{"formula": "TaPt3Zn2", "sg": "P4/mmm", "xc": "r2SCAN meta-GGA", "average Bader volume of Ta [Å³]": 13.0, "average Bader volume of Pt [Å³]": 18.4, "average Bader volume of Zn [Å³]": 10.4}
{"formula": "GaAg3Ba2Ge4", "sg": "#115", "xc": "r2SCAN meta-GGA", "average Bader volume of Ba [Å³]": 26.0, "average Bader volume of Ag [Å³]": 22.0, "average Bader volume of Ga [Å³]": 19.6, "average Bader volume of Ge [Å³]": 23.1}
{"formula": "ZrAmO3", "sg": "#62", "xc": "r2SCAN meta-GGA", "average Bader volume of Am [Å³]": 19.5, "average Bader volume of Zr [Å³]": 10.1, "average Bader volume of O [Å³]": 13.1}
{"formula": "RbPaOS2", "sg": "P21/m", "xc": "r2SCAN+rVV10", "average Bader volume of Rb [Å³]": 27.9, "average Bader volume of Pa [Å³]": 18.8, "average Bader volume of O [Å³]": 19.4, "average Bader volume of S [Å³]": 34.1}
{"formula": "C14H11BrO2S", "sg": "P21", "xc": "r2SCAN+rVV10", "average Bader volume of C [Å³]": 10.3, "average Bader volume of H [Å³]": 6.2, "average Bader volume of O [Å³]": 15.3, "average Bader volume of S [Å³]": 22.5, "average Bader volume of Br [Å³]": 34.2}
{"formula": "Mg17Eu2", "sg": "#194", "xc": "r2SCAN meta-GGA", "average Bader volume of Eu [Å³]": 26.8, "average Bader volume of Mg [Å³]": 19.4}
{"formula": "C11H10N2O5", "sg": "P-1", "xc": "r2SCAN+rVV10", "average Bader volume of C [Å³]": 8.9, "average Bader volume of H [Å³]": 5.9, "average Bader volume of O [Å³]": 16.6, "average Bader volume of N [Å³]": 8.8}
{"formula": "ZnAu2Ag2", "sg": "#36", "xc": "r2SCAN meta-GGA", "average Bader volume of Ag [Å³]": 16.6, "average Bader volume of Au [Å³]": 20.3, "average Bader volume of Zn [Å³]": 12.3}